compound  symmetry  system  method  remark  result
CdCsAsSe$_3$  P2$_1$/c, no. 14  Ge replacing As, in the growth that favours it most  r2SCAN+rVV10 with HSE06 band edges  -  formation energy with Fermi level in mid gap 0.69 eV
Zr5TaSi4  P4/m  (210) surface  r2SCAN  -  work function 3.77 eV
MgPt2In  Pmm2  -  r2SCAN  -  width of hyperbolic range 0.00 eV; mean interband ε2 from 800 to 2500 nm 21
VRhCs$_2$S$_4$  Fddd, no. 70  -  HSE06  -  calculated least direct gap 1.49 eV
Pt$_2$PdSr$_2$  Immm, no. 71  -  r2SCAN  -  superconducting temperature at other mu star (0.10) 0.11 K; superconducting temperature at other mu star (0.16) 0.00 K
TaCsPS$_6$  P2$_1$/c, no. 14  -  HSE06  -  calculated band gap 2.54 eV
AgGeSbO$_5$  C2/c, no. 15  O vacancy defect, site 4e at 0 0.08 0.25, in the growth that favours it most  r2SCAN with HSE06 band edges  -  formation energy with Fermi level at valence band top (charge 0) 1.97 eV; formation energy with Fermi level at valence band top (charge -1) 3.95 eV; formation energy with Fermi level at valence band top (charge -2) 6.21 eV
HgNaGe  P2$_1$/c, no. 14  (10-2) face  r2SCAN  -  work function 2.96 eV
Sn$_4$RuMn  I4/mcm, no. 140  -  r2SCAN  -  plasma frequency 1.59 eV; rms Fermi velocity 4.18 ×10⁵ m/s; resistivity times mean free path 96.6 ×10⁻¹⁶ Ω m²; lowest plasma frequency 1.39 eV; highest plasma frequency 1.93 eV; resistivity times mean free path along best axis 67.5 ×10⁻¹⁶ Ω m²
lead orthogermanate  I4/mmm, no. 139  -  MACE-MPA-0 (machine-learned potential)  -  lowest optical phonon at the zone centre (negative if imaginary) -70.01 cm⁻¹
La4ZrZn5  P4/mmm  -  r2SCAN  -  mean Bader charge (La) 1.08 e; mean Bader charge (Zr) 1.05 e; mean Bader charge (Zn) -1.08 e
CuPt$_6$CaB$_2$  P6/mmm, no. 191  -  r2SCAN  elastically unstable  elastic constant (C11) 307 GPa; elastic constant (C12) 147 GPa; elastic constant (C13) 108 GPa; elastic constant (C33) 432 GPa; elastic constant (C44) -13.1 GPa
Sc$_2$CF$_2$  P-3m1, no. 164  -  PBEsol  -  electron effective mass 0.60 electron masses
Co$_7$Rh  Fm-3m, no. 225  on the lattice of RhCu7  PBEsol  -  lowest optical phonon at the zone centre (negative if imaginary) 87.35 cm⁻¹
PtRh$_5$  P4/mmm, no. 123  -  r2SCAN  -  colour CIELAB (L*) 92; colour CIELAB (a*) 0.00; colour CIELAB (b*) 3; colour CIELAB (C*) 3
LiFe(PO4)(OH)  P-1  -  r2SCAN+U  -  elastic constant (C24) 9.1 GPa; elastic constant (C25) 6.3 GPa; elastic constant (C26) -4.1 GPa; elastic constant (C34) -3.2 GPa; elastic constant (C35) -4.8 GPa; elastic constant (C36) 2.6 GPa
NbBaRbO$_4$  P2$_1$/c, no. 14  -  r2SCAN  -  magnetic moment 0.00 μB per atom
BeCu$_2$GeS$_4$  I-42m, no. 121  bands: hse06, direction: fastest, kelvin: 300, field: 100, length: 50, deformation: 0.5  ensemble Monte Carlo (on r2SCAN's valleys corrected by HSE06, with an input set by hand)  with an input chosen by hand  electron mobility along the field by Monte Carlo 390 cm²/(V s)
CdB2GeO6  R-3  -  PBEsol  -  formation energy -2.01 eV per atom
Zn$_4$Cu$_4$Ni  I4/mmm, no. 139  -  r2SCAN  -  interband ε2 (0.5 eV) 62; interband ε2 (0.75 eV) 22; interband ε2 (1 eV) 15; interband ε2 (1.25 eV) 15; interband ε2 (1.5 eV) 15; interband ε2 (2 eV) 13
Pd3PtS4  P42/m  -  HSE06 with spin–orbit coupling  -  undoped conductivity over relaxation time (600 K) 0.0049 ×10¹⁸ per Ω m s; undoped conductivity over relaxation time (900 K) 0.10 ×10¹⁸ per Ω m s
CuPt$_{12}$Mn$_3$  P4/mmm, no. 123  -  r2SCAN+rVV10  -  formation energy -0.43 eV per atom
ZrHf$_2$GeO$_8$  I-42m, no. 121  -  HSE06  -  electronic permittivity 4.35; refractive index 2.09; birefringence 0.062; reflectance below the gap 0.124; electronic polarisability 16.4 Å³ per formula unit
BiAuBa  I4$_1$md, no. 109  -  r2SCAN+rVV10  -  reflectance (450 nm) 43 %; reflectance (550 nm) 43 %; reflectance (633 nm) 56 %; reflectance (650 nm) 56 %
RuAsTe  P21/c  -  r2SCAN with spin–orbit coupling  The undoped crystal's own electrons and holes change the coefficient by 10 μV/K or more up to 10¹⁹ per cm³ at 900 K, and the second set's often at heavier doping and lower temperature too. Those values hang on the gap, and on giving electrons and holes the same relaxation time. r2SCAN usually makes a gap too narrow. HSE06 gives these bands a gap of 1.60 eV  undoped Seebeck coefficient (600 K) -281 μV/K; undoped Seebeck coefficient (900 K) -250 μV/K
USrNa$_2$Br$_8$  P2/m, no. 10  -  r2SCAN+U shifted to the HSE06 gap  -  refractive index at 589 nm (at 36° from a) 1.76; refractive index at 589 nm (along b) 1.79; refractive index at 589 nm (at 38° from c) 1.81
MoWS$_3$Te  P3m1, no. 156  -  rev-vdW-DF2  -  calculated band gap 0.23 eV
LaPd6Ga4  P-6m2  -  r2SCAN  -  unscreened plasma energy of free electrons 3.89 eV; least unscreened plasma energy over polarisations 3.54 eV; lowest plasmon 11.96 eV; plasmonic quality −ε1/ε2 at 633 nm 0.13; sunlight absorbed by an opaque piece 40 %; daylight through a 10 nm film 26 %
Al$_2$GaLa$_2$Ge  P-6m2, no. 187  -  PBEsol  -  lowest optical phonon at the zone centre (negative if imaginary) 43.40 cm⁻¹
Cr$_5$P$_4$O$_{16}$  P-1, no. 2  -  HSE06  -  calculated least direct gap 2.81 eV
Pt$_4$CaSb$_2$  P4$_2$/mnm, no. 136  -  r2SCAN  -  density 12.9 g/cm³
MgMn3O4  P-43m  -  r2SCAN+U  -  density 4.08 g/cm³